DFT results

Within DFT-r2SCAN, trigonal CrTiWC₃ [P3m1, #156] (remark: another spin order may be lower) is found to have a total moment μ_tot of 0.57 μB per formula unit.
TcP2O7 [I-42d] was studied in DFT-r2SCAN, where its magnetic moment per formula unit equals 0.00 μB.
Within DFT-r2SCAN, trigonal Rh₅₃Gd₂₅ [P3̄m1, #164] (remark: the magnetic order is undecided) is found to have a magnetic moment of 175.44 μB/formula unit.
monoclinic H₄MnO₂Cl₂ [C2/m, #12] was studied in DFT-r2SCAN (remark: not the ground state), where its net moment per formula unit equals 5.00 μB.
rhombohedral SnNa₄RbSb [R3m, #160] was studied in DFT-r2SCAN, where its M_tot per f.u. equals 0.00 μB.
hexagonal AlFe₃Nb₂ [P6₃/mmc, #194] was studied in rev-vdW-DF2 (remark: other calculations of this phase find no net moment), where its magnetic moment equals 4.53 μB per formula unit.
monoclinic TcTl₂RbBr₈ [P2/m, #10] was studied in r2SCAN+rVV10, where its magnetic moment equals 0.00 μB per formula unit.
Sc2UO6 [P42/mnm] was studied in DFT-r2SCAN, where its net moment per formula unit equals 0.00 μB.